{"formula": "cubic Mn4P6ON12", "sg": "I-43m", "xc": "r²SCAN", "average on-site IFC (Mn) [N/m]": 134, "average on-site IFC (P) [N/m]": 777, "average on-site IFC (O) [N/m]": 139, "average on-site IFC (N) [N/m]": 449}
{"formula": "tetragonal ZrAu", "sg": "P4/mmm", "xc": "r²SCAN", "hyperbolic window width [eV]": 0.00, "average interband contribution to Im(ε) in the 800–2500 nm range": 29}
{"formula": "orthorhombic Zn7P10", "sg": "Fdd2", "case": "Se_{P}, site 16b at 0.08 0.25 0.21", "xc": "r2SCAN with HSE06 band edges", "remark": "further charges may be stable", "(+/0) thermodynamic transition level above the valence band edge [eV]": 2.10, "(+/0) thermodynamic transition level below the conduction band edge [eV]": 0.02}
{"formula": "monoclinic MgTi2O2(PO4)2", "sg": "P2_1/c", "case": "at 300 K", "xc": "r²SCAN", "phonon thermal conductivity (κph) [W/m·K]": 5.7, "isotope-pure lattice thermal conductivity (LTC) [W/m·K]": 5.7, "lattice thermal conductivity including grain-boundary scattering (100 nm grains) [W/m·K]": 4.2, "lattice heat diffusivity [mm²/s]": 2.4, "CV per unit volume [MJ/(m³ K)]": 2.35, "heat-capacity-weighted anharmonic phonon linewidth as a percentage of frequency": 1.7}
{"formula": "trigonal ordered Cs0.5Li0.5InI4", "sg": "P-3", "xc": "r2SCAN+rVV10", "convex hull distance ΔE_hull [meV/atom]": 0.0, "E_coh per atom [eV/atom]": 2.57, "volumetric mass density [g/cm³]": 4.65, "spin-orbit-corrected formation energy per atom [eV/atom]": -0.954}
{"formula": "monoclinic Y6AuC3", "sg": "P2_1/m", "xc": "r²SCAN", "mean atomic volume [Å³ per atom]": 21}
{"formula": "LiAuF4", "sg": "C2/c", "case": "holes", "xc": "r2SCAN+SOC", "remark": "The holes are so heavy that they may hop rather than move in bands, which the calculation assumes", "300 K Seebeck coefficient when doped to 1e+18 carriers per cubic centimeter [μV/K]": 779, "300 K Seebeck coefficient when doped to 1e+19 carriers per cubic centimeter [μV/K]": 580, "300 K Seebeck coefficient when doped to 1e+20 carriers per cubic centimeter [μV/K]": 382, "300 K Seebeck coefficient when doped to 1e+21 carriers per cubic centimeter [μV/K]": 188}
{"formula": "MgZr4Co5", "sg": "P4/mmm", "xc": "r²SCAN", "net magnetization [μB/atom]": 0.3}
{"formula": "monoclinic BaNiGa", "sg": "C2/m", "xc": "r2SCAN+rVV10", "mean atomic volume [Å³ per atom]": 26}
{"formula": "LaYCo2Sn2C", "sg": "Cm", "xc": "r²SCAN", "imaginary part of the interband dielectric function at 3 eV": 11, "imaginary part of the interband dielectric function at 5 eV": 10}
{"formula": "Mg2Ir2AgZn5", "sg": "P4/mbm", "xc": "r²SCAN", "bulk resistivity times mean free path along the axis where the product is largest [×10⁻¹⁶ Ω m²]": 31.0}
{"formula": "orthorhombic Hg2ZnS3", "sg": "Cmc2_1", "case": "bands: hse06, direction: fastest, kelvin: 300, field: 100, length: 50, deformation: 3", "xc": "ensemble Monte Carlo (on r2SCAN's valleys corrected by HSE06, with an input set by hand)", "remark": "with an input chosen by hand", "electron peak velocity v_peak [10⁷ cm/s]": 1.71, "field strength at which the electron drift velocity rises to 90% of its maximum [kV/cm]": 28, "field Ep at the maximum of the electron velocity-field characteristic [kV/cm]": 39, "relative decrease in electron velocity between the peak-velocity field and twice that field [%]": 25, "electron drift velocity at 100 kV/cm [10⁷ cm/s]": 1.08, "average carrier energy for electrons under a 100 kV/cm applied field [eV]": 0.820}
{"formula": "tetragonal Rb2CdF2Br2", "sg": "I4/mmm", "xc": "r2SCAN+D3(BJ)", "lowest optical phonon frequency at Γ (imaginary shown as negative) [cm⁻¹]": 47.44, "average high-frequency dielectric constant": 2.769, "polarization-averaged long-wavelength refractive index": 1.664, "linear birefringence (e-ray index minus o-ray index)": 0.084}
{"formula": "Ba3Zn2As2P2", "sg": "C2/m", "xc": "r2SCAN+rVV10", "C44 [GPa]": 39.0, "C55 [GPa]": 30.8, "C66 [GPa]": 28.6, "C15 [GPa]": 4.8, "C25 [GPa]": 2.2, "C35 [GPa]": 5.2}
{"formula": "rhombohedral La2NiAl", "sg": "R3m", "xc": "r²SCAN", "5d-projected local density of states at the Fermi level per eV per lanthanum atom": 1.12, "4f-projected local density of states at the Fermi level per eV per lanthanum atom": 0.14, "3d-projected local density of states at the Fermi level per eV per nickel atom": 0.58, "3p-projected local density of states at the Fermi level per eV per aluminum atom": 0.54}
{"formula": "ErCoAl", "sg": "Amm2", "xc": "r²SCAN", "modulus of rigidity (G) [GPa]": 48, "elastic modulus (E) [GPa]": 123}
{"formula": "monoclinic Sr2In2O5", "sg": "C2/m", "case": "electrons as charge carriers", "xc": "r2SCAN+SOC", "300 K Seebeck coefficient when doped to 1e+18 carriers per cubic centimeter [μV/K]": -336, "300 K Seebeck coefficient when doped to 1e+19 carriers per cubic centimeter [μV/K]": -154, "300 K Seebeck coefficient when doped to 1e+20 carriers per cubic centimeter [μV/K]": -43}
{"formula": "rhombohedral EuMo6S8", "sg": "R-3", "xc": "r²SCAN", "average volume of europium atoms by Bader partitioning [Å³]": 19.5, "average volume of molybdenum atoms by Bader partitioning [Å³]": 13.3, "average volume of sulfur atoms by Bader partitioning [Å³]": 23.0}
{"formula": "CuHgH2F6", "sg": "P21/c", "xc": "r²SCAN", "calculated Eg^dir [eV]": 1.56, "calculated band gap including spin-orbit coupling [eV]": 1.52}
{"formula": "monoclinic Ca5Pt2", "sg": "C2/c", "xc": "r²SCAN", "bulk modulus K [GPa]": 39}
{"formula": "cubic Y3Cu3Sb4", "sg": "I-43d", "case": "Y_{Cu}", "xc": "r2SCAN with HSE06 band edges", "remark": "further charges may be stable", "(2+/+) thermodynamic transition level above the valence band edge [eV]": 0.48, "(2+/+) thermodynamic transition level below the conduction band edge [eV]": 0.15}
{"formula": "orthorhombic CaMgPtIn", "sg": "Amm2", "xc": "r²SCAN", "wavelength of the dip in reflectivity [nm]": 520, "reflectance at the dip [%]": 46}
{"formula": "rhombohedral BaZn2Si", "sg": "R3m", "xc": "PET-OMat-S (machine-learned potential)", "second-order elastic constant C44 [GPa]": 28.33, "Poisson's ratio (Hill)": 0.268, "aggregate compressional wave velocity VP [km/s]": 3.754, "transverse wave speed cT in a polycrystalline solid [km/s]": 2.113, "Debye temperature from elastic constants [K]": 240.4}
{"formula": "trigonal Ga2SbNAs2", "sg": "P3m1", "case": "on the lattice of Ga2AlNAs2", "xc": "r²SCAN", "calculated bandgap [eV]": 0.0}